Calculated properties

beta-SiB3, (110) surface | the study of adsorption in HSE06 (starting from r²SCAN's structures) | E_ads of CO (HSE06): -1.36 eV